Computed values

## AgRhF6 [P-1]
r²SCAN results
NN Rh–F separation: 1.88 Å
NN Ag–F separation: 2.15 Å